| Compound | Space group | Method | Remark | Result |
|---|---|---|---|---|
| Ge₃Si | Pmma | SevenNet-l3i5 (machine-learned potential) | - | conventional cell volume 182.2 Å³; number of formula units Z 2 |
| ScZrTe₄ | P2/m | DFT (r2SCAN) | - | conventional cell volume 190.3 Å³; number of atoms in the cell 6 |
| W₃MoTe₈ | Pm | PBE+D3(BJ) | - | conventional cell volume (12 atoms) 295.2 Å³; volume per atom 24.60 Å³ |
| In₂AlNSb₂ | Cm | SevenNet-0 (machine-learned potential) | doubtful: it relaxed to a cell whose proportions differ from the given one's by over 8% | conventional cell volume (12 atoms) 315.8 Å³ |
| AuCu₄ | R3̄m | DFT (PBEsol) | - | conventional cell volume (hexagonal axes, Z = 3) 192.6 Å³ |
| NaSr₂AsO | P4/mmm | rMS-RPBEl | - | conventional cell volume (Z = 1) 118.7 Å³; volume per atom 23.74 Å³ |
| VNi2 | Cmcm | SevenNet-0 (machine-learned potential) | - | conventional cell volume 136.5 Å³; number of atoms in the cell 12 |
| RhMoO₅ | Pmma | MACE-MPA-0 (machine-learned potential) | - | conventional cell volume 167.7 Å³; number of formula units Z 2 |
| YRh₄Bi | F4̄3m | DFT (r2SCAN) | - | conventional cell volume 421.7 Å³; number of formula units Z 4 |
| Na₂MnGeCl₆ | R3 | r2SCAN+U | - | conventional cell volume (hexagonal axes, 30 atoms) 723.9 Å³ |
| Au2TiSi | I4/mmm | DFT (r2SCAN) | - | conventional cell volume (16 atoms) 255.0 Å³; volume per atom 15.94 Å³ |
| Sc₄RuCo₂Zn | R3̄m | DFT (r2SCAN) | - | conventional cell volume (hexagonal axes) 385.8 Å³; number of atoms in the cell 24 |
| SrScRhS₄ | P1̄ | DFT (r2SCAN) | - | conventional cell volume (Z = 4) 631.7 Å³ |
| spinel LiTi₂O₄ | Fd3̄m | DFT (r2SCAN) | - | conventional cell volume (Z = 8) 588.6 Å³; volume per atom 10.51 Å³ |
| Cu₂GaBSe₄ | I4̄ | DFT (r2SCAN) | - | conventional cell volume (16 atoms) 308.6 Å³; volume per atom 19.29 Å³ |
| BiSbO₄ | Cmmm | optPBE-vdW | - | conventional cell volume 177.9 Å³; number of formula units Z 2; volume per atom 14.82 Å³ |